Simulation summary

Be$_2$Ge$_2$AsP$_3$ (C2, No. 5), O$_{\mathrm{P}}$ defect, 2b (0, 0.78, 0.5)
functional: HSE
(1+/0) level relative to the valence band maximum: 0.26 eV
(1+/0) level's depth below the conduction band minimum: 1.23 eV
(0/1-) level relative to the valence band maximum: 0.88 eV
(0/1-) level's depth below the conduction band minimum: 0.61 eV

Cu3PSe4 (I-42m), Zn on Cu's site, site 4d at 0 0.5 0.25
functional: r2SCAN with HSE06 band edges
remark: further charges may be stable
(1+/0) level relative to the valence band maximum: 0.93 eV
(1+/0) level's depth below the conduction band minimum: 0.02 eV

perovskite CaZrS3 (Pnma), Zr on Ca's site
functional: r2SCAN with HSE06 band edges
remark: further charges may be stable
(2+/1+) level relative to the valence band maximum: 1.92 eV
(2+/1+) level's depth below the conduction band minimum: 0.10 eV

corundum (aluminium oxide), C$_{\mathrm{Al}}$-Va$_{\mathrm{Al}}$ complex
functional: PBE0
remark: C_Al–v_Al(-4) may not be converged; C_Al–v_Al(-5) may not be converged
(4-/5-) level relative to the valence band maximum: 7.33 eV

PbTi$_3$O$_7$ (P2$_1$/m, No. 11), Ti$_{\mathrm{Pb}}$ defect
functional: r2SCAN with HSE06 band edges
remark: further charges may be stable
(2+/1+) level relative to the valence band maximum: 2.86 eV

SrCaZnP$_2$ (Cmc2$_1$, No. 36), H$_{\mathrm{i}}$ defect
functional: r2SCAN with HSE06 band edges
(1+/1-) level relative to the valence band maximum: 0.74 eV
(1+/1-) level's depth below the conduction band minimum: 0.26 eV

Na3Sn2ClF6 (R-3c), Tb on Na's site, site 12c at 0 0 0.18
functional: r2SCAN with HSE06 band edges
remark: further charges may be stable; 4f levels left out
(2+/1+) level relative to the valence band maximum: 2.61 eV
(2+/1+) level's depth below the conduction band minimum: 1.62 eV

YSnF7 (P21/c), Sn on Y's site
functional: HSE
(1+/0) level relative to the valence band maximum: 4.95 eV
(1+/0) level's depth below the conduction band minimum: 2.72 eV
(0/1-) level relative to the valence band maximum: 5.04 eV
(0/1-) level's depth below the conduction band minimum: 2.63 eV

wurtzite indium monoarsenide (P6$_3$mc, No. 186), Mg$_{\mathrm{In}}$ defect
functional: r2SCAN+rVV10 with HSE06 band edges
(0/1-) level relative to the valence band maximum: 0.04 eV
(0/1-) level's depth below the conduction band minimum: 0.43 eV

Ti$_2$Ir$_2$BiAs (Pm, No. 6), Ge$_{\mathrm{As}}$ defect, position 1a, x/a = 0.99, y/b = 0, z/c = 0.51
functional: r2SCAN with HSE06 band edges
(0/1-) level relative to the valence band maximum: 0.01 eV
(0/1-) level's depth below the conduction band minimum: 1.23 eV

orthorhombic silicon monophosphide (Cmc2$_1$, No. 36), Ge$_{\mathrm{P}}$ defect, position 4a, x/a = 0, y/b = 0.0, z/c = 0.64
functional: DD-RSH-CAM
remark: further charges may be stable
(0/1-) level relative to the valence band maximum: 0.58 eV
(0/1-) level's depth below the conduction band minimum: 1.39 eV

monoclinic zirconium oxide, Ag$_{\mathrm{Zr}}$ defect
functional: HSE
(1+/0) level relative to the valence band maximum: 0.65 eV
(1+/0) level's depth below the conduction band minimum: 4.61 eV
(0/1-) level relative to the valence band maximum: 0.79 eV
(0/1-) level's depth below the conduction band minimum: 4.46 eV
(1-/2-) level relative to the valence band maximum: 2.03 eV
(1-/2-) level's depth below the conduction band minimum: 3.23 eV